Calculated properties

At the r2SCAN level, Pr2Pd2In (space group P4/mbm, tetragonal) shows an elastic constant C11 of 107 GPa, an elastic constant C12 of 65.5 GPa, an elastic constant C13 of 69.0 GPa, an elastic constant C33 of 109 GPa, an elastic constant C44 of 39.6 GPa and an elastic constant C66 of 36.9 GPa.
According to r2SCAN, Ca8AuGa2 (space group C2/m, monoclinic) has an elastic constant C46 of 3.2 GPa.
According to r2SCAN, CaPdGe (space group Imm2) has an elastic constant C11 of 153 GPa, an elastic constant C12 of 46.0 GPa, an elastic constant C13 of 84.1 GPa, an elastic constant C22 of 122 GPa, an elastic constant C23 of 46.5 GPa and an elastic constant C33 of 135 GPa.
According to r2SCAN, La11Mn3C18 (space group R-3) has an elastic constant C11 of 194 GPa, an elastic constant C12 of 83.8 GPa, an elastic constant C13 of 54.4 GPa, an elastic constant C33 of 186 GPa, an elastic constant C44 of 36.7 GPa and an elastic constant C14 of -0.3 GPa.
According to r2SCAN, HfTi2Ni3PdAs4 (space group Pm) has an elastic constant C46 of 1.5 GPa.
At the r2SCAN level, Cu2WO4 (space group P-1) shows an elastic constant C44 of 24.3 GPa, an elastic constant C55 of 26.7 GPa, an elastic constant C66 of 27.4 GPa, an elastic constant C14 of -0.5 GPa, an elastic constant C15 of -14.5 GPa and an elastic constant C16 of -35.1 GPa.
At the r2SCAN level, HfAu5 (space group C2/m, monoclinic) shows an elastic constant C11 of 209 GPa, an elastic constant C12 of 146 GPa, an elastic constant C13 of 121 GPa, an elastic constant C22 of 188 GPa, an elastic constant C23 of 135 GPa and an elastic constant C33 of 156 GPa.
At the r2SCAN+rVV10 and HSE06 level, Gd(NO3)(OH)2 (space group P21, monoclinic) shows an elastic constant C46 of 2.5 GPa.